Computed values

Formula, Symmetry, Theory, Remark, Result
TiCo, Pm-3m, DFT (r2SCAN), not the ground state, unit cell volume 26.66 Å³; number of atoms in the cell 2; volume per atom 13.33 Å³
VNbO4, Cmmm, DFT (r2SCAN), -, cell volume V (12 atoms) 132.3 Å³
Nb3Au2N, P4132, DFT (r2SCAN), -, conventional cell volume (Z = 4) 361.0 Å³
CdCu3S2Se2, P3m1, PET-OMAD-S (machine-learned potential), -, unit-cell volume (Z = 1) 158.5 Å³
Al2RuO5, Cmcm, DFT (r2SCAN), -, unit-cell volume (32 atoms) 337.0 Å³; volume per atom 10.53 Å³
Zr2Sn, P63/mmc, DFT (PBEsol), -, conventional cell volume 128.4 Å³; number of formula units Z 2
Ti2W3, Fmmm, PET-MAD-S 1.6 (machine-learned potential), -, unit cell volume 321.7 Å³; number of atoms in the cell 20
TiPt2CoGe2, P-6m2, DFT (PBEsol), -, unit-cell volume 85.26 Å³; number of atoms in the cell 6
Ba3SeS2, P-3m1, DFT (r2SCAN), -, unit cell volume 205.8 Å³; number of atoms in the cell 6; volume per atom 34.30 Å³
Pd, Fm-3m, DFT (r2SCAN), -, volume of the unit cell (4 atoms) 59.91 Å³; volume per atom 14.98 Å³
RuNiSi2, Pmn21, SevenNet-0 (machine-learned potential), -, cell volume (8 atoms) 104.4 Å³
HfV2SnS8, P2/m, rVV10, -, volume of the conventional unit cell 247.6 Å³; number of formula units Z 1; volume per atom 20.64 Å³
CsIrSn4, I4/mcm, DFT (r2SCAN), -, unit-cell volume (24 atoms) 773.3 Å³
CsAs4O6F, C2/m, HSE06+D3, -, cell volume V (Z = 2) 415.9 Å³; volume per atom 17.33 Å³
SnGa2O4, Ama2, MACE-MPA-0 (machine-learned potential), -, cell volume (28 atoms) 444.6 Å³
MgWF6, Fm-3m, PET-MAD-S 1.6 (machine-learned potential), -, volume of the conventional unit cell 490.6 Å³; number of atoms in the cell 32
Ti3Sn, Pm-3m, AM05, -, unit cell volume 69.67 Å³; number of formula units Z 1
La3SbI3, I4132, r2SCAN+rVV10, -, cell volume 2125 Å³; number of atoms in the cell 56
LaTiNO2, I212121, DFT (PBEsol), -, unit-cell volume (20 atoms) 241.2 Å³
AgHg2InSe4, Fmm2, PET-MAD-S 1.6 (machine-learned potential), -, unit cell volume (Z = 4) 923.4 Å³
Ni3CuO, Pm-3m, DFT (LDA), -, volume of the conventional unit cell 49.73 Å³; number of atoms in the cell 5; volume per atom 9.946 Å³
Sn, Fm-3m, DFT (LDA), -, volume of the conventional unit cell 105.2 Å³; number of atoms in the cell 4
Mg2Si2GeO8, C2, rigid-ion Morse (force field), -, unit cell volume 258.1 Å³; number of formula units Z 2
double perovskite Sr2ZnIrO6, P21/c, DFT (r2SCAN), -, conventional cell volume (Z = 2) 247.8 Å³
Sc2AlN3, R3, SevenNet-l3i5 (machine-learned potential), -, cell volume (hexagonal axes) 456.1 Å³; number of formula units Z 6; volume per atom 12.67 Å³
IrAgCu2Ga4, P3m1, DFT (PBEsol), -, unit cell volume (8 atoms) 120.5 Å³
B3 CaO, -, SevenNet-0 (machine-learned potential), -, unit cell volume 145.3 Å³; number of atoms in the cell 8
LaAgBiSb, P4/nmm, DFT (r2SCAN), -, volume of the conventional unit cell 221.9 Å³; number of formula units Z 2
MgAg5, C2/m, DFT (r2SCAN), -, conventional cell volume 208.7 Å³; number of atoms in the cell 12; volume per atom 17.39 Å³
wurtzite ZnS, P63mc, RPBE, -, unit cell volume 84.09 Å³; number of atoms in the cell 4
Li2AlGaSe4, I-4, DFT (PBEsol), -, cell volume (16 atoms) 367.9 Å³
inverse Heusler Fe2CoSi, F-43m, DFT (r2SCAN), -, volume of the conventional unit cell 172.4 Å³; number of formula units Z 4